Simulation summary

| Formula | Space group | Functional | Volume of the unit cell (hexagonal axes) [Å³] | Number of atoms in the cell |
|---|---|---|---|---|
| InGa2B2Bi5 | R3m | GGA-PBEsol | 844.3 | 30 |